Calculated properties

Formula; Symmetry; Functional; Result
manganese(III) oxychloride; #11; r2SCAN+rVV10; unit cell volume (6 atoms) 98.28 Å³
CsAg₂CeBr₆; #146; r2SCAN+U; "volume of the unit cell (hexagonal axes) 1015 Å³; number of atoms in the cell 30"
ScNbO4; P-4m2; SevenNet-l3i5 (machine-learned potential); volume of the unit cell (6 atoms) 65.65 Å³
Ba₂CaOsO₆; #225; revPBE; "volume of the unit cell 616.5 Å³; number of atoms in the cell 40"
Cd₈SeSTe₆; #6; r2SCAN meta-GGA; "unit-cell volume 530.0 Å³; number of atoms in the cell 16"
Al₃GaSe₆; #146; MACE-MPA-0+D3(BJ) (machine-learned potential); "unit cell volume (hexagonal axes) 612.3 Å³; number of formula units Z 3"
silver tetracyanoborate; #215; MS0; "unit cell volume 189.1 Å³; number of atoms in the cell 10"
BaIr; #194; r2SCAN meta-GGA; unit cell volume (Z = 4) 302.2 Å³